Calculated properties

Q: What does HSE06 + SOC give for holes in spinel MgRh2O4 (Fd-3m)?
A: The Seebeck coefficient at 300 K (doping 1e+18 per cm³) is 759 μV/K, the Seebeck coefficient at 300 K (doping 1e+19 per cm³) is 561 μV/K, the Seebeck coefficient at 300 K (doping 1e+20 per cm³) is 364 μV/K and the Seebeck coefficient at 300 K (doping 1e+21 per cm³) is 175 μV/K.